Crystal; Space group; Case; Method; Remark; Result
Tl2CdSnTe4; I-42m; -; HSEsol; -; net magnetic moment 0.00 μB/atom
Zr3Zn4Al2; C2/m; -; r²SCAN; -; "shear modulus 86.0 GPa; Young's modulus 207 GPa; Poisson ratio 0.20; density 6.28 g/cm³; hydrostatic bulk modulus 116 GPa; universal anisotropy index 0.22"
Ag2MgSiTe4; Pmn21; -; HSE06; -; computed band gap 1.52 eV
Ca3Ni2; R-3; -; r²SCAN; -; states at the Fermi level 0.47 per eV per atom
CsRbZnBr4; P21/m; -; r²SCAN+rVV10; -; "rms displacement along one axis at 298 K (Cs) 0.202 Å; rms displacement along one axis at 298 K (Rb) 0.195 Å; rms displacement along one axis at 298 K (Zn) 0.168 Å; rms displacement along one axis at 298 K (Br) 0.200 Å"
Cs4CeSm3S8; R-3m; -; HSE06; 4f levels left out; computed band gap 2.70 eV
scheelite-type CaCrO4; -; T = 600 K; r²SCAN; -; "median free path (heat carriers) 3.4 nm; median speed (heat carriers) 2.9 km/s; median lifetime (heat carriers) 1.2 ps"
Y3Pt4In7; C2/m; -; r²SCAN; -; states at Fermi level with spin-orbit coupling 0.38 per eV per atom
Ba2Ce(CO3)3F; P21/m; -; r²SCAN+U; -; "rms displacement along one axis at 298 K (Ba) 0.090 Å; rms displacement along one axis at 298 K (Ce) 0.078 Å; rms displacement along one axis at 298 K (C) 0.087 Å; rms displacement along one axis at 298 K (O) 0.110 Å; rms displacement along one axis at 298 K (F) 0.115 Å"
ordered La2GaSi1.5Ge1.5; C2; -; SevenNet-0 (machine-learned potential); doubtful: it relaxed to a cell whose proportions differ from the given one's by over 8%; "shear modulus (Hill average) 16.10 GPa; Young's modulus (Hill average) 44.80 GPa; highest zone-centre vibration of the computed cell 305.6 cm⁻¹; energy of mixing from La2GaSi3 and La2GaGe3 in the Imm2 structure 17.25 meV/atom; Poisson's ratio (Hill average) 0.391; longitudinal speed of sound in a polycrystal 3.886 km/s"
CaLaAl3O7; P21; -; r²SCAN; -; "mean Bader basin volume (Ca) 12.8 Å³; mean Bader basin volume (La) 18.4 Å³; mean Bader basin volume (Al) 3.5 Å³; mean Bader basin volume (O) 16.5 Å³"
LiInSn2Se6; Cc; (110) facet; r²SCAN; -; surface energy 0.19 J/m2